DFT results

ScZr2N [R3m]
functional: r2SCAN
conventional cell volume (hexagonal axes): 1048 Å³
number of atoms in the cell: 60